Calculations on hexagonal FeCoAs in P-62m, #189 with r2SCAN yield a net moment of 0.00 μB per atom.